Simulation summary

KLiTe (P4/nmm) by HSE06 hybrid DFT => computed electronic band gap 3.03 eV
Ti2N2IF (P21/m) by r²SCAN+rVV10 => D_calc 4.44 g/cm³, cohesive energy E_c 5.61 eV atom⁻¹
ZnBe2N2 (I-4m2) by r2SCAN meta-GGA => enthalpy of formation -0.80 eV atom⁻¹
Ti2CGe MAX phase by DFT-LDA => DOS near E_F (about ±0.2 eV) 0.394 states/eV per atom